First-principles data

monoclinic TlYSiS4 (P21/m, #11) by r²SCAN+rVV10 shifted to the HSE06 gap → refractive index at 589 nm for light polarized almost perpendicular to the bc plane 2.47, RI at 589 nm (along b) 2.50, 589 nm refractive index for polarization 10° off the c-axis 2.54
trigonal calcium tantalum niobium oxide (CaTaNbO6) (P-31c, #163) by r²SCAN shifted to the HSE06 gap → refractive index for 589 nm light polarised normal to the c axis 2.13, index of refraction along c at a wavelength of 589 nm 1.96
orthorhombic Cs2ZnSiS4 (Fddd, #70) by r²SCAN+rVV10 shifted to the HSE06 gap → refractive index n along [100] at λ = 589 nm 2.08, RI at 589 nm (along b) 1.97, index of refraction along c at a wavelength of 589 nm 1.97
rhombohedral potassium sodium vanadium iodide (K2NaVI6) (R-3, #148) by r²SCAN+U+rVV10 shifted to the HSE06 gap → refractive index for 589 nm light polarised normal to the c axis 2.28, index of refraction along c at a wavelength of 589 nm 2.02
AsOCl (C2) by r²SCAN+rVV10 shifted to the HSE06 gap → 589 nm refractive index for polarization 46° off the c-axis 1.81, RI at 589 nm (along b) 1.91, refractive index at 589 nm for light polarized at 30° to a 2.12
monoclinic thallium holmium thulium selenide (Tl3Ho2TmSe6) (C2/m, #12) by r²SCAN+rVV10 shifted to the HSE06 gap → refractive index n along [100] at λ = 589 nm 2.94, RI at 589 nm (along b) 2.94, refractive index along c* at a wavelength of 589 nm 3.08
monoclinic C20H19Br (Pc, #7) by r²SCAN+rVV10 shifted to the HSE06 gap → 589 nm refractive index for polarization 4° off the c-axis 1.75, refractive index at 589 nm for light polarized almost perpendicular to the bc plane 1.91, RI at 589 nm (along b) 2.07
monoclinic C10H12N8O4 (C2/c, #15) by r²SCAN+rVV10 shifted to the HSE06 gap → RI at 589 nm (along b) 1.71, refractive index at 589 nm normal to the bc plane 1.91, index of refraction along c at a wavelength of 589 nm 2.07
Sr2FeScO5 (Cmc21) by r²SCAN+U shifted to the HSE06 gap → refractive index n along [100] at λ = 589 nm 2.05, RI at 589 nm (along b) 2.01, index of refraction along c at a wavelength of 589 nm 2.00
Ba2PbSi2O6(SO4) (Pnma) by r²SCAN shifted to the HSE06 gap → refractive index n along [100] at λ = 589 nm 1.76, RI at 589 nm (along b) 1.76, index of refraction along c at a wavelength of 589 nm 1.74